{"formula": "Pd-Sn compound PdSn", "sg": "P63/mmc", "xc": "DFT (r2SCAN)", "absorption cross section per particle volume (C_abs/V) for a small sphere immersed in water, 400 to 700 nm [μm²/μm³]": 18, "absorption cross section per particle volume (C_abs/V) for a small sphere immersed in water, 700 to 1350 nm [μm²/μm³]": 6.2}
{"formula": "Ga5Al3Se7S", "sg": "P3m1", "case": "+4.5% shear strain between [11-20] and [0001]", "xc": "PET-OMat-S+D3(BJ) (machine-learned potential)", "energy relative to the unstrained structure [meV atom⁻¹]": 1.109, "shear stress σ_s [GPa]": 0.291}
{"formula": "IrSiS", "sg": "P21/c", "case": "electrons", "xc": "HSE06 + SOC", "thermoelectric power (TEP) at 900 K with doping of 1e+18 per cubic centimetre [μV K⁻¹]": -752, "thermoelectric power (TEP) at 900 K with doping of 1e+19 per cubic centimetre [μV K⁻¹]": -553, "thermoelectric power (TEP) at 900 K with doping of 1e+20 per cubic centimetre [μV K⁻¹]": -355, "thermoelectric power (TEP) at 900 K with doping of 1e+21 per cubic centimetre [μV K⁻¹]": -162}
{"formula": "CrB-type HfPt", "xc": "DFT (r2SCAN)", "first moment of the normalized hafnium partial phonon density of states [1/cm]": 118, "first moment of the normalized platinum partial phonon density of states [1/cm]": 109}
{"formula": "niobium vanadium indium carbide NbVInC", "sg": "P-3m1", "xc": "DFT-PBEsol", "elastic constant C33 [GPa]": 275.0, "elastic constant C44 [GPa]": 109.5, "polycrystalline Poisson's ratio ν (Hill average)": 0.240, "speed of sound (longitudinal, polycrystalline) [km/s]": 6.116, "speed of sound (shear waves, polycrystal) [km/s]": 3.578, "Θ_D (elastic) [K]": 486.3}
{"formula": "magnesium titanium nitride MgTiN2", "sg": "I41/amd", "case": "with the lattice vectors of MgTaN2", "xc": "MACE-MPA-0 (machine-learned potential)", "lowest zone-center optical phonon frequency (negative if imaginary) [1/cm]": -174.7}
{"formula": "SiBC3.556 glass (ρ = 2.051 g/cm³)", "xc": "r²SCAN+rVV10", "remark": "a learned potential made the glass; this method failed its lab check; its conductivities tend to be low", "600 K thermal conductivity by the Allen-Feldman (AF) method [W/(m K)]": 1.43}
{"formula": "ordered CuGa0.5Al0.5Se2", "sg": "I-42m", "case": "N_{Se}", "xc": "r²SCAN with HSE06 band edges", "remark": "further charges may be stable", "zero-phonon line (ZPL) for electron capture at q = 0 [eV]": 0.98, "Franck–Condon relaxation energy on electron trapping by the 0 charge state [eV]": 0.12, "photoluminescence peak energy for radiative recombination of a conduction-band electron with the defect in charge state 0 [eV]": 0.86, "spectral width of the emission at room temperature (e⁻ capture, initial q = 0) [eV]": 0.19}
{"formula": "lanthanum bismuth bromide La7BiBr12", "sg": "R-3m", "xc": "r²SCAN+rVV10", "D(E_F) with spin-orbit interaction [per eV per atom]": 0.25}
{"formula": "DyCu4Au", "sg": "F-43m", "xc": "DFT (r2SCAN)", "imaginary part of the interband dielectric function at 3 eV": 12, "imaginary part of the interband dielectric function at 5 eV": 7.4}
{"formula": "La4BiSe2S", "sg": "Imma", "xc": "r²SCAN+rVV10", "centroid of the occupied Bi 6p PDOS (E_F = 0) [eV]": -2.38, "n(Se 4p) per atom summed over filled states": 4.5, "centroid of the occupied Se 4p PDOS (E_F = 0) [eV]": -4.35, "n(S 3p) per atom summed over filled states": 4.6, "centroid of the occupied S 3p PDOS (E_F = 0) [eV]": -4.52}
{"formula": "Na5Pr4Si4O16F", "sg": "I-4", "case": "N_{O}, Wyckoff position 8g (0.05, 0.18, 0.22)", "xc": "r²SCAN with HSE06 band edges", "zero-phonon line (ZPL) for electron capture at q = 0 [eV]": 3.65}